monoclinic CuBr₂·4H₂O (P2₁/c) was studied in r²SCAN+rVV10, where its net magnetic moment equals 0.00 μB/atom. Within DFT (r2SCAN), rhombohedral Ti₃ON (R3̄) is found to have a volume of 11.1 Å³/atom. Within hybrid DFT (HSE06), interstitial Ti in BaTiO3 (Amm2) (remark: By its imaginary polar vibration the perfect crystal would distort at 0 K, and these numbers are for the undistorted form) is found to have a transition level above valence band (+4/+3) of 2.21 eV, a transition level below conduction band (+4/+3) of 1.71 eV, a transition level above valence band (+3/+2) of 3.82 eV and a transition level below conduction band (+3/+2) of 0.09 eV. Within r²SCAN+rVV10, tetragonal Na₂CuNbS₄ (sodium copper niobium sulfide) (P4̄2m) is found to have an electron mass (in the ab plane) of 2.6 m_e and an electron mass (along c) of 1.3 m_e. Within DFT (r2SCAN), tetragonal NiPt₅Sb (nickel platinum antimonide) (P4/mmm) is found to have a log moment slope with log volume of 2.17 and a hydrostatic bulk modulus of 198 GPa. MnH2CPO6 (C2/m) was studied in r²SCAN+U, where its Neel temperature equals 11 K, its mean field temperature equals 18 K, its Curie Weiss temperature equals -7.1 K, its magnon bandwidth equals 2.3 meV, its fastest magnon speed equals 0.86 km/s and its slowest magnon speed equals 0.37 km/s. Within DD-r²SCANH, cubic ordered Mg₂Si₀.₅Ge₀.₅O₄ (F4̄3m) is found to have a calculated band gap of 7.96 eV. SrCu5Ga7 (Imm2) was studied in DFT (r2SCAN), where its reflectance (450 nm) equals 68 %, its reflectance (550 nm) equals 71 %, its reflectance (633 nm) equals 71 % and its reflectance (650 nm) equals 71 %. LiCl(100) on a K₂PtCl₆(100) substrate, lattice match 2 was studied in r²SCAN+rVV10, where its work of separation equals 0.155 J/m², its shortest distance across equals 2.61 Å and its interface dipole equals 0.0993 eV. Within DFT (r2SCAN), BiGaO3 (P21/c) is found to have a field gradient Vzz (Bi) of -43.6 ×10²¹ V/m², a field gradient's asymmetry (Bi) of 0.44, a quadrupole coupling size (Bi) of 445 MHz, a highest NQR line (Bi) of 73.0 MHz, a field gradient Vzz (Ga) of 7.91 ×10²¹ V/m² and a field gradient's asymmetry (Ga) of 0.31. Rh4InAl3 (P4/mmm) (-3% biaxial strain in the (001) plane) was studied in DFT (r2SCAN), where its volume equals 13.9 Å³/atom. BiCu4O4 (P-1) was studied in r²SCAN+rVV10, where its formation energy equals -0.75 eV/atom. monoclinic Hg₂As₃Br (C2/c) was studied in r²SCAN+rVV10, where its gap slope with pressure equals -10.7 meV/GPa, its calculated gap slope with log volume equals 0.48 eV, its calculated least direct gap slope with log volume equals -1.43 eV and its hydrostatic bulk modulus equals 45.3 GPa. amorphous B$_8$C$_{86}$H$_6$ (at.%, mass density 3.199 g cm⁻³) was studied in r²SCAN+rVV10 (remark: a learned potential made the glass; the glass is under strong stress; this method failed its lab check; its conductivities tend to be low), where its Allen-Feldman thermal conductivity (600 K) equals 3.70 W/(m K). tetragonal Mg₃TaIr₄ intermetallic (P4/mmm) was studied in DFT (r2SCAN), where its absorption of a small sphere in water (400 to 700 nm) equals 13 μm²/μm³ and its absorption of a small sphere in water (700 to 1350 nm) equals 5.9 μm²/μm³. P63mc BeO(10-10) on Cmc21 Ge2ON2(010) was studied in r²SCAN+rVV10 with HSE06 band edges, where its valence offset (film less substrate) equals -1.45 eV and its conduction offset (film less substrate) equals 3.69 eV.